Simulation summary

[r²SCAN] plutonium zinc silicide (Pu₂ZnSi₃) (space group #69): convex hull distance ΔE_hull = 0.0 meV/atom, energy of cohesion = 4.24 eV per atom, DOS at the Fermi level = 0.76 per eV per atom, unrenormalized Sommerfeld coefficient γ0 = 10.74 mJ/(mol K²), ρ = 9.01 g cm⁻³, formation energy with SOC = -0.574 eV per atom
[r²SCAN] VRhPtZn intermetallic (space group #99): convex hull distance ΔE_hull = 34 meV/atom, energy of cohesion = 4.88 eV per atom, DOS at the Fermi level = 0.39 per eV per atom, unrenormalized Sommerfeld coefficient γ0 = 3.64 mJ/(mol K²), ρ = 12.41 g cm⁻³, formation energy with SOC = -0.555 eV per atom
[r²SCAN] CaMgPt4 (space group F-43m): convex hull distance ΔE_hull = 59 meV/atom, energy of cohesion = 5.23 eV per atom, DOS at the Fermi level = 1.00 per eV per atom, unrenormalized Sommerfeld coefficient γ0 = 14.16 mJ/(mol K²), ρ = 13.05 g cm⁻³, formation energy with SOC = -0.800 eV per atom
[r²SCAN] Sr₂CuZnGa₂ intermetallic (space group #72): convex hull distance ΔE_hull = 47 meV/atom, energy of cohesion = 2.79 eV per atom, DOS at the Fermi level = 0.52 per eV per atom, unrenormalized Sommerfeld coefficient γ0 = 7.38 mJ/(mol K²), ρ = 5.15 g cm⁻³
[r²SCAN] Mg₂Rh₄GaSn intermetallic (space group #123): convex hull distance ΔE_hull = 0.0 meV/atom, energy of cohesion = 4.62 eV per atom, DOS at the Fermi level = 0.19 per eV per atom, unrenormalized Sommerfeld coefficient γ0 = 3.68 mJ/(mol K²), ρ = 9.17 g cm⁻³, formation energy with SOC = -0.707 eV per atom
[r²SCAN] calcium molybdenum nitride (Ca₃MoN₄) (space group #31): vibrational contribution to the entropy at 50 K = 8.8 J/(mol K), vibrational contribution to the entropy at 100 K = 35.2 J/(mol K), vibrational contribution to the entropy at 200 K = 99.2 J/(mol K), vibrational contribution to the entropy at 298 K = 153.6 J/(mol K), vibrational contribution to the entropy at 600 K = 273.6 J/(mol K), vibrational contribution to the entropy at 1000 K = 370.4 J/(mol K)
[PET-MAD, harmonic, at constant volume, on a structure that the potential relaxed and DFT didn't] indium tungsten nitride (In₃WN₅) (space group #4): MLIP harmonic CV(298 K) = 170.1 J/(mol K)
[r²SCAN] lanthanum yttrium scandium oxide (La₃YSc₄O₁₂) (space group #6): vibrational contribution to the entropy at 50 K = 26 J/(mol K), vibrational contribution to the entropy at 100 K = 100 J/(mol K), vibrational contribution to the entropy at 200 K = 270 J/(mol K), vibrational contribution to the entropy at 298 K = 418 J/(mol K), vibrational contribution to the entropy at 600 K = 726 J/(mol K), vibrational contribution to the entropy at 1000 K = 972 J/(mol K)
[r²SCAN+rVV10, harmonic, at constant volume] strontium copper oxide (SrCu₂O₄) (space group #88): harmonic phonon specific heat Cph at 298 K using the r2SCAN functional = 133.0 J/(mol K)
[r²SCAN] GeRuSiY₂ (space group #12): convex hull distance ΔE_hull = 25 meV/atom, energy of cohesion = 5.56 eV per atom, DOS at the Fermi level = 0.47 per eV per atom, unrenormalized Sommerfeld coefficient γ0 = 5.55 mJ/(mol K²), ρ = 6.26 g cm⁻³
[r²SCAN+U] zinc iron vanadium oxide (Zn₂Fe₃VO₈) (space group #12): Cv (T = 50 K) = 29 J/(mol K), Cv (T = 100 K) = 98 J/(mol K), Cv (T = 200 K) = 211 J/(mol K), Cv (T = 298 K) = 270 J/(mol K), Cv (T = 600 K) = 326 J/(mol K), Cv (T = 1000 K) = 340 J/(mol K)
[PET-OMAD-S (machine-learned potential)] zirconium oxide (Zr₂O) (space group #164): lowest zone-centre optic mode frequency (negative when imaginary) = 119.3 cm⁻¹, average linear CTE at 300 K = 8.304 ×10⁻⁶ K⁻¹, CTE perpendicular to c at 300 K = 6.951 ×10⁻⁶ K⁻¹, linear expansion coefficient α∥c at 300 K = 11.01 ×10⁻⁶ K⁻¹, mean Gruneisen parameter ⟨γ⟩ (300 K) = 1.704, heat capacity at constant pressure (300 K) = 66.60 J/(mol K)